First-principles data

YAu3P in P4mm
functional: PET-OMat-S (machine-learned potential)
unit cell volume: 99.56 Å³
number of formula units Z: 1